Simulation summary

Calculations on GaAs(100) grown on Ba2HfS4(001) with r²SCAN+rVV10 yield a separation work of 0.55 J/m², a minimum interfacial distance of 2.38 Å and an interfacial dipole of 1.91 eV. With r²SCAN with spin–orbit coupling, we obtain for As2SiTe4 (R-3m) (remark: The undoped crystal's own electrons and holes change the coefficient by 10 μV/K or more up to 10²⁰ per cm³ at 300 K, up to 10²⁰ at 600 K and up to 10²¹ at 900 K, and the second set's often at heavier doping and lower temperature too. Those values, of which some even have their sign reversed, hang on the overlap, and on giving electrons and holes the same relaxation time. r2SCAN can close a real gap. HSE06 gives these bands a gap of 0.02 eV) an intrinsic carrier concentration at 300 K of 3.1e+19 cm⁻³, an intrinsic carrier concentration at 600 K of 8e+19 cm⁻³ and an intrinsic carrier concentration at 900 K of 1.7e+20 cm⁻³. With DFT (r2SCAN), we obtain for LaMg3Pd2 (C2/m) a hyperbolic spectral bandwidth Δ(ħω) of 0.00 eV and an average interband ε₂ between 800 and 2500 nm of 50. With DFT (r2SCAN), we obtain for MnS4ScZn (Imma) an RMS atomic displacement (Sc, a axis, 298 K) of 0.093 Å, a b-axis RMS displacement of Sc at 298 K of 0.107 Å, a 298 K rms displacement ⟨u_c²⟩^(1/2) of scandium atoms of 0.099 Å, an RMS atomic displacement (S, a axis, 298 K) of 0.099 Å, a b-axis RMS displacement of S at 298 K of 0.103 Å and a 298 K rms displacement ⟨u_c²⟩^(1/2) of sulfur atoms of 0.093 Å.